DFT results

MgLa2Ge3 in Pnma, No. 62 / r2SCAN / energy above hull: 0.0 meV/atom / cohesive energy: 4.35 eV/atom / states at Fermi level: 0.11 per eV per atom / unenhanced Sommerfeld coefficient: 1.56 mJ/(mol K²) / density: 5.70 g/cm³
Ni2Sr5Sb in I4/mcm, No. 140 / r2SCAN / energy above hull: 100 meV/atom / cohesive energy: 2.93 eV/atom / states at Fermi level: 0.67 per eV per atom / unenhanced Sommerfeld coefficient: 12.56 mJ/(mol K²) / density: 4.34 g/cm³ / formation energy with spin-orbit coupling: -0.326 eV/atom
Ni7Cr in P4/mmm, No. 123 / r2SCAN / energy above hull: 38 meV/atom / cohesive energy: 4.47 eV/atom / states at Fermi level: 1.34 per eV per atom / unenhanced Sommerfeld coefficient: 25.28 mJ/(mol K²) / density: 8.93 g/cm³
Ni4Sc5Ge4Si2 in Immm, No. 71 / r2SCAN / energy above hull: 49 meV/atom / cohesive energy: 5.06 eV/atom / states at Fermi level: 0.32 per eV per atom / unenhanced Sommerfeld coefficient: 11.4 mJ/(mol K²) / density: 5.63 g/cm³
Pt14CrTa in P4/mmm, No. 123 / r2SCAN / energy above hull: 31 meV/atom / cohesive energy: 6.00 eV/atom / states at Fermi level: 0.97 per eV per atom / unenhanced Sommerfeld coefficient: 36.5 mJ/(mol K²) / density: 20.16 g/cm³ / formation energy with spin-orbit coupling: -0.297 eV/atom
In5Zn3La4 in Pm, No. 6 / r2SCAN / energy above hull: 4 meV/atom / cohesive energy: 3.29 eV/atom / states at Fermi level: 0.48 per eV per atom / unenhanced Sommerfeld coefficient: 13.4 mJ/(mol K²) / density: 6.94 g/cm³
YbCaSbI in R3m, No. 160 / r2SCAN+rVV10 / energy above hull: 52 meV/atom / cohesive energy: 3.60 eV/atom / states at Fermi level: 0.30 per eV per atom / unenhanced Sommerfeld coefficient: 2.84 mJ/(mol K²) / density: 5.80 g/cm³ / formation energy with spin-orbit coupling: -1.395 eV/atom
Al7Ag2LaCa2 in R-3m, No. 166 / r2SCAN / energy above hull: 7 meV/atom / cohesive energy: 3.64 eV/atom / states at Fermi level: 0.39 per eV per atom / unenhanced Sommerfeld coefficient: 10.9 mJ/(mol K²) / density: 4.21 g/cm³